DFT results

Calculations on GaAl3As3P in R3m with DFT (PBEsol) yield a unit cell volume (hexagonal axes) of 533.4 Å³ and a number of formula units Z of 3.